* Mg₂H₃F [Imma]: DFT-PBEsol average distance from H to its 3 nearest neighbors 1.949 angstrom